DFT results

The (011) surface of CuAlF6 (P21/c) was studied in HSE06, as a correction to r²SCAN+rVV10, where its surface ionization energy (HSE06) equals 12.88 eV.
Within HSE06, as a correction to r²SCAN+rVV10, an aluminum phosphide(001) slab (Pbca) (against: water) (remark: about 0.3 eV less on a face of like energy) is found to have a surface ionization energy (HSE06) of 6.32 eV and a depth of the HSE06 conduction band minimum below the vacuum level of 3.59 eV.
The (0001) surface of AlSiTe (R-3m) was studied in HSE06, as a correction to r²SCAN+rVV10, where its surface ionization energy (HSE06) equals 4.83 eV and its surface hybrid-functional (HSE06) electron affinity at the most stable facet equals 3.33 eV.
a Tl2PbMo2O8(0001) slab (R-3m) was studied in HSE06, as a correction to r²SCAN+rVV10 (remark: the crystal distorts in a learned potential), where its surface ionization energy (HSE06) equals 6.01 eV and its depth of the HSE06 conduction band minimum below the vacuum level equals 1.84 eV.
Within HSE06, as a correction to r²SCAN+rVV10, a Mg2Ga2Te5(0001) slab (P-3m1) is found to have a surface ionization energy (HSE06) of 4.75 eV and a surface hybrid-functional (HSE06) electron affinity at the most stable facet of 3.88 eV.
a K2Ba3Hf2O5ClF5(100) slab (P4mm) was studied in HSE06, as a correction to r²SCAN+rVV10 (remark: from the mean of two faces 0.6 eV apart; a learned potential puts a cut that couldn't be used 0.48 J/m² lower), where its surface ionization energy (HSE06) equals 5.42 eV and its depth of the HSE06 conduction band minimum below the vacuum level equals 0.67 eV.
Within HSE06, as a correction to r²SCAN+rVV10, a ZnIn2GeN4(210) slab (Pc) is found to have a surface ionization energy (HSE06) of 6.02 eV and a depth of the HSE06 conduction band minimum below the vacuum level of 4.24 eV.
Within HSE06, as a correction to r²SCAN+rVV10, a Ga2MoO6(110) slab (P4_2/mnm) is found to have a surface ionization energy (HSE06) of 8.58 eV and a surface hybrid-functional (HSE06) electron affinity at the most stable facet of 6.58 eV.
a HfZr2N4(001) slab (Cmcm) was studied in HSE06, as a correction to r²SCAN+rVV10, where its surface ionization energy (HSE06) equals 5.69 eV and its surface hybrid-functional (HSE06) electron affinity at the most stable facet equals 5.01 eV.